Computed values

formula  space group  functional  result
AgBr$_{6}$CrNa$_{2}$  R3  r²SCAN+U+rVV10 shifted to the HSE06 gap  computed absorption onset relative to the band gap 0.23 eV; direct-transition absorption onset at α = 10 × 10⁴ cm⁻¹ 2.64 eV; coefficient of direct absorption for 589 nm light 0.00 per μm; η$_{max}$ of an ideal 0.5 μm thick solar cell (direct transitions only) 10.8 %
Na$_{3}$Pu$_{3}$S$_{8}$Te  R$\bar{3}$m  r²SCAN shifted to the HSE06 gap  computed absorption onset relative to the band gap 0.21 eV; coefficient of direct absorption for 589 nm light 0.00 per μm; η$_{max}$ of an ideal 0.5 μm thick solar cell (direct transitions only) 15.8 %
Ag2HgSiTe2Se2  C2  r²SCAN+rVV10 shifted to the HSE06 gap  computed absorption onset relative to the band gap 0.10 eV; direct-transition absorption onset at α = 10 × 10⁴ cm⁻¹ 1.91 eV; coefficient of direct absorption for 589 nm light 12 per μm; η$_{max}$ of an ideal 0.5 μm thick solar cell (direct transitions only) 28.9 %
K$_{3}$Rb$_{3}$S$_{4}$Te$_{2}$  P$\bar{6}$2m  r²SCAN+rVV10 shifted to the HSE06 gap  computed absorption onset relative to the band gap 1.74 eV; direct-transition absorption onset at α = 10 × 10⁴ cm⁻¹ 2.97 eV; coefficient of direct absorption for 589 nm light 0.40 per μm; η$_{max}$ of an ideal 0.5 μm thick solar cell (direct transitions only) 3.7 %
Br$_{6}$CuNi$_{2}$  P$\bar{1}$  r²SCAN+U+rVV10 shifted to the HSE06 gap  computed absorption onset relative to the band gap 0.13 eV; direct-transition absorption onset at α = 10 × 10⁴ cm⁻¹ 2.50 eV; coefficient of direct absorption for 589 nm light 3.2 per μm; η$_{max}$ of an ideal 0.5 μm thick solar cell (direct transitions only) 19.8 %
BaKS$_{4}$V  P2$_{1}$/m  r²SCAN+rVV10 shifted to the HSE06 gap  computed absorption onset relative to the band gap 0.21 eV; direct-transition absorption onset at α = 10 × 10⁴ cm⁻¹ 2.88 eV; coefficient of direct absorption for 589 nm light 0.00 per μm; η$_{max}$ of an ideal 0.5 μm thick solar cell (direct transitions only) 8.4 %
Bi$_{2}$GaRb$_{3}$  Ibam  r²SCAN+rVV10 shifted to the HSE06 gap  computed absorption onset relative to the band gap 0.20 eV; direct-transition absorption onset at α = 10 × 10⁴ cm⁻¹ 1.28 eV; coefficient of direct absorption for 589 nm light 27 per μm; η$_{max}$ of an ideal 0.5 μm thick solar cell (direct transitions only) 11.1 %
Na2OsBr6  P21/c  r²SCAN+rVV10 shifted to the HSE06 gap  computed absorption onset relative to the band gap 0.03 eV; direct-transition absorption onset at α = 10 × 10⁴ cm⁻¹ 1.62 eV; coefficient of direct absorption for 589 nm light 7.2 per μm; η$_{max}$ of an ideal 0.5 μm thick solar cell (direct transitions only) 29.2 %
GeSeTe$_{3}$Zr  Cmc2$_{1}$  r²SCAN+rVV10 shifted to the HSE06 gap  computed absorption onset relative to the band gap 0.28 eV; direct-transition absorption onset at α = 10 × 10⁴ cm⁻¹ 1.36 eV; coefficient of direct absorption for 589 nm light 18 per μm; η$_{max}$ of an ideal 0.5 μm thick solar cell (direct transitions only) 16.6 %
Te$_{4}$ThTl$_{4}$  C2/m  r²SCAN+rVV10 shifted to the HSE06 gap  computed absorption onset relative to the band gap 0.30 eV; direct-transition absorption onset at α = 10 × 10⁴ cm⁻¹ 2.31 eV; coefficient of direct absorption for 589 nm light 3.5 per μm; η$_{max}$ of an ideal 0.5 μm thick solar cell (direct transitions only) 23.8 %
C4H6NiS6  P21/c  r²SCAN+rVV10 shifted to the HSE06 gap  computed absorption onset relative to the band gap 0.06 eV; direct-transition absorption onset at α = 10 × 10⁴ cm⁻¹ 2.80 eV; η$_{max}$ of an ideal 0.5 μm thick solar cell (direct transitions only) 21.2 %
Sr2AgTcO6  P21/c  r²SCAN shifted to the HSE06 gap  computed absorption onset relative to the band gap 0.01 eV; direct-transition absorption onset at α = 10 × 10⁴ cm⁻¹ 1.60 eV; coefficient of direct absorption for 589 nm light 41 per μm; η$_{max}$ of an ideal 0.5 μm thick solar cell (direct transitions only) 33.0 %
Ag$_{2}$As$_{3}$La$_{2}$  C2/m  r²SCAN shifted to the HSE06 gap  computed absorption onset relative to the band gap 0.43 eV; direct-transition absorption onset at α = 10 × 10⁴ cm⁻¹ 1.21 eV; coefficient of direct absorption for 589 nm light 31 per μm; η$_{max}$ of an ideal 0.5 μm thick solar cell (direct transitions only) 6.6 %
Co$_{3}$Mn$_{5}$O$_{16}$  Cm  r²SCAN+U shifted to the HSE06 gap  computed absorption onset relative to the band gap 0.31 eV; direct-transition absorption onset at α = 10 × 10⁴ cm⁻¹ 3.06 eV; coefficient of direct absorption for 589 nm light 0.00 per μm; η$_{max}$ of an ideal 0.5 μm thick solar cell (direct transitions only) 8.6 %
KCaAs  P4/nmm  r²SCAN+rVV10 shifted to the HSE06 gap  computed absorption onset relative to the band gap 0.28 eV; direct-transition absorption onset at α = 10 × 10⁴ cm⁻¹ 2.81 eV; coefficient of direct absorption for 589 nm light 0.00 per μm; η$_{max}$ of an ideal 0.5 μm thick solar cell (direct transitions only) 12.1 %
ZnAt2  P42/nmc  r²SCAN+rVV10 shifted to the HSE06 gap  computed absorption onset relative to the band gap 0.07 eV; direct-transition absorption onset at α = 10 × 10⁴ cm⁻¹ 3.34 eV; coefficient of direct absorption for 589 nm light 0.00 per μm; η$_{max}$ of an ideal 0.5 μm thick solar cell (direct transitions only) 16.2 %
Na2Mn2Br7  C2/m  r²SCAN+U+rVV10 shifted to the HSE06 gap  computed absorption onset relative to the band gap 0.14 eV; direct-transition absorption onset at α = 10 × 10⁴ cm⁻¹ 1.08 eV; coefficient of direct absorption for 589 nm light 17 per μm; η$_{max}$ of an ideal 0.5 μm thick solar cell (direct transitions only) 22.5 %
GdS$_{2}$Tl  R$\bar{3}$m  r²SCAN+rVV10 shifted to the HSE06 gap  computed absorption onset relative to the band gap 0.88 eV; direct-transition absorption onset at α = 10 × 10⁴ cm⁻¹ 3.53 eV; coefficient of direct absorption for 589 nm light 0.00 per μm; η$_{max}$ of an ideal 0.5 μm thick solar cell (direct transitions only) 3.1 %
AgI$_{2}$  P$\bar{1}$  r²SCAN+rVV10 shifted to the HSE06 gap  computed absorption onset relative to the band gap 0.07 eV; direct-transition absorption onset at α = 10 × 10⁴ cm⁻¹ 1.63 eV; η$_{max}$ of an ideal 0.5 μm thick solar cell (direct transitions only) 29.3 %
P$_{3}$SbSr$_{6}$  P2$_{1}$/m  r²SCAN+rVV10 shifted to the HSE06 gap  computed absorption onset relative to the band gap 0.14 eV; direct-transition absorption onset at α = 10 × 10⁴ cm⁻¹ 2.25 eV; coefficient of direct absorption for 589 nm light 7.5 per μm; η$_{max}$ of an ideal 0.5 μm thick solar cell (direct transitions only) 27.9 %
Mn$_{3}$O$_{8}$Rb  C2/m  r²SCAN+U shifted to the HSE06 gap  computed absorption onset relative to the band gap 0.09 eV; direct-transition absorption onset at α = 10 × 10⁴ cm⁻¹ 0.96 eV; η$_{max}$ of an ideal 0.5 μm thick solar cell (direct transitions only) 26.8 %
Nb$_{2}$Ni$_{3}$Se$_{8}$  Pbam  r²SCAN shifted to the HSE06 gap  computed absorption onset relative to the band gap 0.34 eV; direct-transition absorption onset at α = 10 × 10⁴ cm⁻¹ 1.21 eV; coefficient of direct absorption for 589 nm light 36 per μm; η$_{max}$ of an ideal 0.5 μm thick solar cell (direct transitions only) 16.6 %
La2ZnCrO6  P-1  r²SCAN+U shifted to the HSE06 gap  computed absorption onset relative to the band gap 0.04 eV; direct-transition absorption onset at α = 10 × 10⁴ cm⁻¹ 3.21 eV; coefficient of direct absorption for 589 nm light 0.00 per μm; η$_{max}$ of an ideal 0.5 μm thick solar cell (direct transitions only) 10.9 %
C9H14AgN3O5  P-1  r²SCAN+rVV10 shifted to the HSE06 gap  computed absorption onset relative to the band gap 0.05 eV; direct-transition absorption onset at α = 10 × 10⁴ cm⁻¹ 2.89 eV; coefficient of direct absorption for 589 nm light 0.00 per μm; η$_{max}$ of an ideal 0.5 μm thick solar cell (direct transitions only) 11.6 %